Computed values

Zn3Ag2Nb (space group P4/mmm); r²SCAN; average Bader volume of Nb: 16.4 Å³; average Bader volume of Ag: 17.5 Å³; average Bader volume of Zn: 14.2 Å³